{"compound": "orthorhombic TaMo5", "space_group": "No. 65", "method": "r²SCAN", "electronic density of states N(E_F) with SO coupling [per eV per atom]": 0.46}
{"compound": "orthorhombic La5Bi4S", "space_group": "No. 71", "method": "r2SCAN+rVV10", "electronic density of states N(E_F) with SO coupling [per eV per atom]": 0.33}
{"compound": "tetragonal ScRh2IrB", "space_group": "No. 123", "method": "r²SCAN", "electronic density of states N(E_F) with SO coupling [per eV per atom]": 0.60, "binding energy per atom relative to free atoms (SOC included) [eV/atom]": 6.19}
{"compound": "tetragonal Hf4TaRu5", "space_group": "No. 123", "method": "r²SCAN", "electronic density of states N(E_F) with SO coupling [per eV per atom]": 0.39, "binding energy per atom relative to free atoms (SOC included) [eV/atom]": 6.98}